Calculated properties

r²SCAN with HSE06 band edges run on AgPt on amorphous HfO2 (remark: a learned potential made the glass; doubtful) finished: hole injection barrier = 3.453 eV
r²SCAN with hybrid band edges run on a-Sm0.6Lu0.4O1.09N0.27/4H-SiC interface (remark: a learned potential made the glass; 4f levels left out) finished: VBO (hole barrier) = 0.696 eV